DFT results

PBEsol on HSE06 bands + spin-orbit coupling run on K2NaLiTe2 in P-4m2 finished: electron mobility at 300 K (mean over directions) = 91.25 cm²/(V s), electron mobility at 300 K (in the basal plane) = 89.94 cm²/(V s), electron mobility at 300 K (along c) = 93.86 cm²/(V s)